Simulation summary

Ta₃MoV₂C₆ (#99) by PET-OMat-S (machine-learned potential) → lowest optical phonon at the zone centre (negative if imaginary) 84.37 cm⁻¹
K₂LiFeH₆ (#164) by r2SCAN → quadrupole coupling size (Li) 0.308 MHz, highest NQR line (Li) 0.154 MHz, field gradient Vzz (Fe) -12.5 ×10²¹ V/m², field gradient's asymmetry (Fe) 0.26, field gradient Vzz (H) 0.82 ×10²¹ V/m², field gradient's asymmetry (H) 0.26